Computed values

formula, space group, case, theory, result
bismuth cobalt rhodium oxide Bi2CoRhO6, No. 14, -, r2SCAN+U, energy above hull 49 meV/atom; states at Fermi level 0.25 per eV per atom; unenhanced Sommerfeld coefficient 5.9 mJ/(mol K²); density 9.16 g/cm³; formation energy with spin-orbit coupling -1.133 eV/atom
CoPt2, Cmcm, "(001) surface, 3.8 Å film", PBEsol+DMFT, electronic heat capacity coefficient γ 78.21 mJ/(mol K²)
Sc2ZrS, R3m, -, DFT (r2SCAN), energy above hull 82 meV/atom; cohesive energy 5.16 eV/atom; states at Fermi level 0.79 per eV per atom; unenhanced Sommerfeld coefficient 7.44 mJ/(mol K²); density 4.16 g/cm³
K2Cd(CO3)2, R-3m, -, DFT (r2SCAN), vibrational entropy (50 K) 24 J/(mol K); vibrational entropy (100 K) 82 J/(mol K); vibrational entropy (200 K) 178 J/(mol K); vibrational entropy (298 K) 249 J/(mol K); vibrational entropy (600 K) 397 J/(mol K); vibrational entropy (1000 K) 522 J/(mol K)
FeB-type HfSi, No. 62, -, "a learned potential, quasi-harmonic to first order, at constant pressure, without any electrons' part, on a structure that the potential relaxed and DFT didn't", heat capacity at constant pressure at 300 K by a learned potential 44.6 J/(mol K)
FeO24P6Ti4, No. 2, -, r2SCAN+U, vibrational entropy (50 K) 32 J/(mol K); vibrational entropy (100 K) 126 J/(mol K); vibrational entropy (200 K) 343 J/(mol K); vibrational entropy (298 K) 542 J/(mol K); vibrational entropy (600 K) 1004 J/(mol K); vibrational entropy (1000 K) 1410 J/(mol K)
Ca-Cu-Ga compound Ca2Cu2Ga, No. 71, -, DFT (r2SCAN), isochoric heat capacity (50 K) 44.0 J/(mol K); isochoric heat capacity (100 K) 90.0 J/(mol K); isochoric heat capacity (200 K) 114.5 J/(mol K); isochoric heat capacity (298 K) 120.0 J/(mol K); isochoric heat capacity (600 K) 123.5 J/(mol K); isochoric heat capacity (1000 K) 124.5 J/(mol K)
FLaO3Si, No. 190, -, DFT (r2SCAN), isochoric heat capacity (50 K) 18.0 J/(mol K); isochoric heat capacity (100 K) 48.0 J/(mol K); isochoric heat capacity (200 K) 87.6 J/(mol K); isochoric heat capacity (298 K) 108.0 J/(mol K); isochoric heat capacity (600 K) 134.4 J/(mol K); isochoric heat capacity (1000 K) 143.4 J/(mol K)